Computed values

| crystal | space group | case | method | remark | result |
|---|---|---|---|---|---|
| CaCo5O10 | C2/c, no. 15 | temperature: 300 | r2SCAN+U | without scattering by spins | maximum directional κ_L at 300 K from the r2SCAN+U phonon Boltzmann transport equation 41.22 W/m·K; κ_l,avg (300 K, isotopically pure, BTE, r²SCAN+U) 24.75 W/m·K; r2SCAN+U phonon thermal conductivity in the a direction at 300 K from Boltzmann transport theory 8.30 W/m·K; r2SCAN+U phonon thermal conductivity in the b direction at 300 K from the Boltzmann transport equation 30.49 W/m·K; κ_ph ∥ c (300 K, BTE, r2SCAN with Hubbard U) 41.22 W/m·K |
| CuBO2 | I-42d, no. 122 | temperature: 300 | r2SCAN+U | - | maximum directional κ_L at 300 K from the r2SCAN+U phonon Boltzmann transport equation 10.78 W/m·K; κ_l,avg (300 K, isotopically pure, BTE, r²SCAN+U) 10.31 W/m·K; four-phonon contribution to the total scattering rate of heat-carrying phonons at 300 K (BTE, r2SCAN+U) 22.4 %; thermal-conductivity-weighted median phonon mean free path Λ_50 at 300 K (Boltzmann transport, r2SCAN with Hubbard U) 81.4 nm; r2SCAN+U phonon thermal conductivity in the a direction at 300 K from Boltzmann transport theory 9.91 W/m·K; r2SCAN+U phonon thermal conductivity in the b direction at 300 K from the Boltzmann transport equation 9.91 W/m·K |
| ZrWO4 | R-3m | temperature: 300 | r2SCAN+U | without scattering by spins | maximum directional κ_L at 300 K from the r2SCAN+U phonon Boltzmann transport equation 17.13 W/m·K; κ_l,avg (300 K, isotopically pure, BTE, r²SCAN+U) 16.56 W/m·K; r2SCAN+U phonon thermal conductivity in the a direction at 300 K from Boltzmann transport theory 17.13 W/m·K; r2SCAN+U phonon thermal conductivity in the b direction at 300 K from the Boltzmann transport equation 17.13 W/m·K; κ_ph ∥ c (300 K, BTE, r2SCAN with Hubbard U) 15.08 W/m·K |
| nickel(II) dichromate | P2_1/c, no. 14 | temperature: 300 | r2SCAN+U | without scattering by spins | maximum directional κ_L at 300 K from the r2SCAN+U phonon Boltzmann transport equation 2.02 W/m·K; r2SCAN+U phonon thermal conductivity in the a direction at 300 K from Boltzmann transport theory 2.02 W/m·K; r2SCAN+U phonon thermal conductivity in the b direction at 300 K from the Boltzmann transport equation 1.33 W/m·K; κ_ph ∥ c (300 K, BTE, r2SCAN with Hubbard U) 1.72 W/m·K |